{"compound": "Co3 Ta1", "space_group": "R-3m", "method": "r²SCAN", "vibrational entropy at 50 K [J/(mol K)]": 8.4, "vibrational entropy at 100 K [J/(mol K)]": 33.6, "vibrational entropy at 200 K [J/(mol K)]": 83.2, "vibrational entropy at 298 K [J/(mol K)]": 118.8, "vibrational entropy at 600 K [J/(mol K)]": 185.6, "vibrational entropy at 1000 K [J/(mol K)]": 236.0}
{"compound": "amorphous Si50B22Y18Al10 oxide", "method": "r2SCAN+rVV10", "remark": "a learned potential made the glass", "vibrational entropy at 300 K [k_B per atom]": 1.84, "zero point energy EZP [meV per atom]": 101}
{"compound": "In1 Ni4 Tm1", "space_group": "F-43m", "method": "r²SCAN", "energy above the convex hull [meV per atom]": 0.0, "density of states at the Fermi energy [per eV per atom]": 0.74, "Sommerfeld parameter γ from the bare DOS at EF [mJ/(mol K²)]": 10.50, "calculated density [g/cm^3]": 10.33}
{"compound": "ε-Lu2S3", "method": "r2SCAN, quasi-harmonic to first order, at constant pressure, with the electrons' part, if any", "constant-pressure heat capacity Cp at 300 K computed with the r2SCAN functional [J/(mol K)]": 116.5}
{"compound": "Be1 F4 Rb2", "space_group": "Pnma", "method": "r²SCAN", "vibrational entropy at 50 K [J/(mol K)]": 30.8, "vibrational entropy at 100 K [J/(mol K)]": 82.6, "vibrational entropy at 200 K [J/(mol K)]": 158.9, "vibrational entropy at 298 K [J/(mol K)]": 212.8, "vibrational entropy at 600 K [J/(mol K)]": 321.3, "vibrational entropy at 1000 K [J/(mol K)]": 406.7}
{"compound": "La5Ni2Sn", "space_group": "I4/mcm", "method": "r²SCAN", "energy above the convex hull [meV per atom]": 30, "E_coh [eV per atom]": 4.44, "density of states at the Fermi energy [per eV per atom]": 0.87, "Sommerfeld parameter γ from the bare DOS at EF [mJ/(mol K²)]": 16.40, "calculated density [g/cm^3]": 6.79, "spin-orbit-corrected formation energy per atom [eV per atom]": -0.412}
{"compound": "Ba2 Mg3 O5", "space_group": "Pmmn", "method": "PET-MAD, harmonic, on a structure that the potential relaxed and DFT didn't", "upper edge divided by lower edge of the lowest-frequency gap in the phonon spectrum computed with a machine-learning force field (1 without a gap)": 1, "zero-point vibrational energy (ZPVE) from a machine-learning interatomic potential [meV per atom]": 57.9, "harmonic lattice entropy at 298 K from ML force field phonons [J/(mol K)]": 218}
{"compound": "Eu2 Li1 Si3", "space_group": "C2/m", "method": "r²SCAN", "energy above the convex hull [meV per atom]": 0.0, "E_coh [eV per atom]": 3.91, "density of states at the Fermi energy [per eV per atom]": 0.54, "Sommerfeld parameter γ from the bare DOS at EF [mJ/(mol K²)]": 7.62, "calculated density [g/cm^3]": 5.05}
{"compound": "Ba1 Sr5 Te6", "space_group": "C2/m", "method": "r2SCAN+rVV10", "isochoric molar heat capacity at 50 K [J/(mol K)]": 168, "isochoric molar heat capacity at 100 K [J/(mol K)]": 254, "isochoric molar heat capacity at 200 K [J/(mol K)]": 287, "isochoric molar heat capacity at 298 K [J/(mol K)]": 294, "isochoric molar heat capacity at 600 K [J/(mol K)]": 298, "isochoric molar heat capacity at 1000 K [J/(mol K)]": 299}
{"compound": "Co1 Ru1 Si1", "space_group": "P4/nmm", "system": "biaxially strained by +1.5% in the (001) plane", "method": "PBEsol+DMFT", "linear specific heat coefficient γ [mJ/(mol K²)]": 13.989}
{"compound": "hcp Au", "space_group": "P6_3/mmc", "method": "r2SCAN, harmonic", "ratio of upper to lower edge energy of the lowest-energy phonon gap with the r2SCAN meta-GGA (taken as 1 if gapless)": 1, "zero-point energy (r2SCAN) [meV per atom]": 15.1, "phonon entropy at 298 K calculated with r2SCAN [J/(mol K)]": 50.7, "measured": "Au (fcc, Fm-3m): standard entropy 11.32 cal/(mol K)"}
{"compound": "Hf4 N5", "space_group": "I4/m", "method": "r²SCAN", "energy above the convex hull [meV per atom]": 32, "E_coh [eV per atom]": 7.34, "density of states at the Fermi energy [per eV per atom]": 0.16, "Sommerfeld parameter γ from the bare DOS at EF [mJ/(mol K²)]": 3.42, "calculated density [g/cm^3]": 11.53, "spin-orbit-corrected formation energy per atom [eV per atom]": -1.851}